Calculated properties

Pu<sub>2</sub>NiCsS<sub>4</sub> [Cmcm] / r2SCAN / convex hull distance ΔE<sub>hull</sub>: 1 meV atom⁻¹ / cohesive energy: 4.68 eV per atom / total density of states (TDOS) at E<sub>F</sub>: 0.34 per eV per atom / γ<sub>band</sub>: 6.40 mJ/(mol K²) / ρ<sub>calc</sub>: 6.70 g/cm^3 / heat of formation with spin-orbit effects included: -1.700 eV per atom
BaRh5P3 [Cmcm] / r2SCAN / convex hull distance ΔE<sub>hull</sub>: 75 meV atom⁻¹ / cohesive energy: 5.24 eV per atom / total density of states (TDOS) at E<sub>F</sub>: 0.35 per eV per atom / γ<sub>band</sub>: 7.38 mJ/(mol K²) / ρ<sub>calc</sub>: 8.39 g/cm^3
PtFe<sub>2</sub>Mn [I4/mmm] / r2SCAN / convex hull distance ΔE<sub>hull</sub>: 157 meV atom⁻¹ / cohesive energy: 4.78 eV per atom / total density of states (TDOS) at E<sub>F</sub>: 0.62 per eV per atom / γ<sub>band</sub>: 5.80 mJ/(mol K²) / ρ<sub>calc</sub>: 11.27 g/cm^3 / heat of formation with spin-orbit effects included: -0.220 eV per atom
AlZn<sub>5</sub>Au<sub>6</sub> [C2/m] / r2SCAN / convex hull distance ΔE<sub>hull</sub>: 20 meV atom⁻¹ / cohesive energy: 2.87 eV per atom / total density of states (TDOS) at E<sub>F</sub>: 0.21 per eV per atom / γ<sub>band</sub>: 6.0 mJ/(mol K²) / ρ<sub>calc</sub>: 13.56 g/cm^3 / heat of formation with spin-orbit effects included: -0.252 eV per atom
AmFrSe<sub>4</sub> [P4/nbm] / r2SCAN+rVV10 / convex hull distance ΔE<sub>hull</sub>: 2 meV atom⁻¹ / total density of states (TDOS) at E<sub>F</sub>: 0.39 per eV per atom / γ<sub>band</sub>: 5.46 mJ/(mol K²) / ρ<sub>calc</sub>: 7.08 g/cm^3 / heat of formation with spin-orbit effects included: -1.215 eV per atom
InAuCuPd [F-43m] / r2SCAN / convex hull distance ΔE<sub>hull</sub>: 73 meV atom⁻¹ / cohesive energy: 3.70 eV per atom / total density of states (TDOS) at E<sub>F</sub>: 0.31 per eV per atom / γ<sub>band</sub>: 2.92 mJ/(mol K²) / ρ<sub>calc</sub>: 12.44 g/cm^3 / heat of formation with spin-orbit effects included: -0.247 eV per atom
Ti<sub>2</sub>TeS<sub>3</sub> [Pm] / r2SCAN+rVV10 / convex hull distance ΔE<sub>hull</sub>: 44 meV atom⁻¹ / cohesive energy: 4.94 eV per atom / total density of states (TDOS) at E<sub>F</sub>: 0.24 per eV per atom / γ<sub>band</sub>: 3.36 mJ/(mol K²) / ρ<sub>calc</sub>: 4.07 g/cm^3 / heat of formation with spin-orbit effects included: -1.347 eV per atom
Rh<sub>3</sub>YSi<sub>2</sub> [Imma] / r2SCAN / convex hull distance ΔE<sub>hull</sub>: 0.0 meV atom⁻¹ / cohesive energy: 6.09 eV per atom / total density of states (TDOS) at E<sub>F</sub>: 0.16 per eV per atom / γ<sub>band</sub>: 2.22 mJ/(mol K²) / ρ<sub>calc</sub>: 7.99 g/cm^3